Calculated properties

Task: estimate the HSE result for Ti substituting for Hf neighboring Si substituting for Hf in polar orthorhombic hafnium(IV) oxide (Pca21, orthorhombic) (remark: Si_Hf–Ti_Hf(-4) may not be converged).
Answer: net spin moment at charge -4 2 μ_B

Task: estimate the HSE result for Au on Si's site next to Se on Si's site in diamond cubic Si (Fd-3m).
Answer: net spin moment at charge +2 1 μ_B, net spin moment at charge 0 1 μ_B and net spin moment at charge -1 0 μ_B